* monoclinic Cu3Pt4Rh2 (space group C2/m, #12): DFT (r2SCAN) cell volume (Z = 2) 248.9 Å³, volume per atom 13.83 Å³